First-principles data

MnPt4Cu (P21/m)
functional: r2SCAN
states at the Fermi level per eV per atom of its element (Mn 3d): 0.22
states at the Fermi level per eV per atom of its element (Pt 5d): 0.68
states at the Fermi level per eV per atom of its element (Cu 3d): 0.19

Fe₃O₂(BO₃) ludwigite (Pbam)
functional: r2SCAN+U
nearest neighbours (B–O): 1.37 Å
nearest neighbours (Fe–O): 1.96 Å